Formula	Space group	System	Functional	γ [mJ/(mol K²)]
orthorhombic ScZrRuIr	Imm2	-	PBEsol+DMFT	2.360
tetragonal Zr5Mn4Ru	P4/mmm	constrained to the Nb5Mn4Ru lattice	PBEsol+DMFT	27.01
monoclinic ordered Mo0.5W0.5Pt2	C2/m	-1.6% (100) biaxial strain	PBEsol+DMFT	4.449
CsCl-type TaRu	-	-	PBEsol+DMFT	9.698